{"compound": "RhSn2", "space_group": "Cmce", "method": "r2SCAN meta-GGA", "formation energy from the elements [eV atom⁻¹]": -0.40}
{"compound": "LuY2O4Br", "space_group": "P4/mmm, #123", "method": "HSE06 hybrid DFT", "formation energy from the elements [eV atom⁻¹]": -3.31}
{"compound": "W9P", "space_group": "P4/nmm, #129", "method": "GGA-PBE", "formation energy from the elements [eV atom⁻¹]": -0.05}
{"compound": "SrRh2P2", "space_group": "I4/mmm, #139", "method": "GGA-PBEsol", "formation energy from the elements [eV atom⁻¹]": -0.99}
{"compound": "Os2Ge3", "space_group": "Pbcn, #60", "method": "r2SCAN+rVV10", "formation energy from the elements [eV atom⁻¹]": -0.07}
{"compound": "Fr2CdSnPo4", "space_group": "Fddd, #70", "method": "r2SCAN+rVV10", "formation energy from the elements [eV atom⁻¹]": -0.62}
{"compound": "SrLaFeO4", "space_group": "I4mm, #107", "method": "r2SCAN meta-GGA", "formation energy from the elements [eV atom⁻¹]": -2.86}
{"compound": "Pb5O2F6", "space_group": "P1, #1", "method": "GGA-PBE", "formation energy from the elements [eV atom⁻¹]": -1.94}